{"compound": "Sc2Na2SeTe3", "space_group": "#5", "method": "DFT-PBEsol", "average distance from the Sc site to its 4 nearest neighbors [Å]": 2.713}